Calculated properties

| crystal | symmetry | system | theory | workfunction [eV] |
|---|---|---|---|---|
| Hf2Pt2GaBi | - | (110)-oriented slab, about 9 Å thick, with P for the outermost Bi | r²SCAN | 4.2 |
| Hf2V3Fe | P63/mmc | (10-10) surface, 4.4 Å film | HSEsol | 3.6 |
| Cu2MnAlSe4 (101) surface | I-4, no. 82 | top layer Cu, then Se | r²SCAN | 5.5 |
| Pt3GaGe5 (010) surface | Imm2, no. 44 | - | r²SCAN | 4.9 |
| Sc3C (0001) surface | R-3m, no. 166 | top layer Sc, then C | r²SCAN | 4.0 |
| Nb2V4InSn | P4/mmm | (103) surface | r²SCAN | 3.8 |
| SrGaGe | P63/mmc | (10-14) surface | r2SCAN+rVV10 | 3.5 |
| CsCl-type LaIn (100) surface | Pm-3m, no. 221 | top layer La, then In | r²SCAN | 3.0 |